r2SCAN+rVV10 run on NbI3BrCl (P-1) finished: average partial charge on niobium by Bader partitioning = 1.95 e, average partial charge on iodine by Bader partitioning = -0.32 e, average partial charge on bromine by Bader partitioning = -0.44 e, average partial charge on chlorine by Bader partitioning = -0.54 e
HSE06 run on Ag2SiTe3 (Cc) finished: calculated band-gap energy = 1.11 eV
r2SCAN+rVV10 run on cubic Nb3Ge(111)/thortveitite-type In2Si2O7(010) finished: shortest interatomic distance across the interface = 1.98 angstrom, interfacial dipole = -0.645 eV
r2SCAN+rVV10 run on Ca(OH)I (C2/m) finished: E_form = -2.03 eV/atom
r2SCAN+rVV10 run on K2Cu2CrTe4 (C2/m) finished: plasma energy = 2.22 eV, root mean square (RMS) electron velocity on the Fermi surface = 4.36 ×10⁵ m/s, interconnect figure of merit ρλ = 44.6 ×10⁻¹⁶ Ω m², lowest plasma frequency ωp = 0.21 eV, max. plasma freq. = 2.99 eV, ρλ along the most favorable axis = 26.5 ×10⁻¹⁶ Ω m²
r2SCAN run on CrMnFe2 (F-43m) finished: interband ε2 at 0.5 eV = 44, interband ε2 at 0.75 eV = 40, interband ε2 at 1 eV = 47, interband ε2 at 1.25 eV = 44, interband ε2 at 1.5 eV = 37, interband ε2 at 2 eV = 26
r2SCAN run on SrRu2GeP (I4mm) finished: interband ε2 at 3 eV = 10, interband ε2 at 5 eV = 7.3
r2SCAN+rVV10 run on Se-Ge-As glass (21 at.% Ge and 9 at.% As, balance Se) (remark: a learned potential made the glass; this method failed its lab check; its conductivities tend to be low) finished: κAF at 100 K = 0.128 W/(m·K), κAF at 150 K = 0.137 W/(m·K), κAF at 200 K = 0.140 W/(m·K), κAF at 250 K = 0.143 W/(m·K), κAF at 400 K = 0.145 W/(m·K), κAF at 500 K = 0.146 W/(m·K)
r2SCAN + spin-orbit coupling run on ordered InAs0.75P0.25 (P-43m) (remark: The undoped crystal's own electrons and holes change the coefficient by 10 μV/K or more up to 10¹⁸ per cm³ at 600 K and up to 10¹⁹ at 900 K, and the second set's often at heavier doping and lower temperature too. Those values, of which some even have their sign reversed, hang on the gap, and on giving electrons and holes the same relaxation time. r2SCAN usually makes a gap too narrow. HSE06 gives these bands a gap of 0.57 eV) finished: thermoelectric power of the undoped crystal at 300 K = -390 uV/K, thermoelectric power of the undoped crystal at 600 K = -190 uV/K, thermoelectric power of the undoped crystal at 900 K = -127 uV/K
r2SCAN run on VCrRh6 (P4/mmm) finished: ⟨V_Bader⟩(V) = 9.1 Å³, ⟨V_Bader⟩(Cr) = 9.6 Å³, ⟨V_Bader⟩(Rh) = 14.9 Å³
r2SCAN run on NiGa2 (I4/mmm) finished: worst-axis resistivity scaling figure of merit ρ0 × λ = 13.1 ×10⁻¹⁶ Ω m²
HSE06 run on titanite-type CaAlTaO5(1 1 0) surface, outermost layer O, subsurface Ca, from the bulk band edges finished: surface ionization potential (IP) = 7.74 eV
r2SCAN run on Ba2ThRuO6 (C2/m) finished: E_form = -2.82 eV/atom
r2SCAN run on Nb3Co2NiSi3 (P3m1), +1% uniaxial deformation along [0001] finished: R(589 nm) = 49.62 %, index of refraction n for 589 nm light = 4.851, k (589 nm) = 2.070, index of refraction n for 193 nm light = 1.526, k (193 nm) = 2.588
r2SCAN run on Mg17CoAl11 (Cm) finished: E_form = -0.02 eV/atom
r2SCAN+rVV10 run on bismuth telluride (Bi2Te3) (P-3m1) finished: ⟨V_Bader⟩(Bi) = 27.0 Å³, ⟨V_Bader⟩(Te) = 41.4 Å³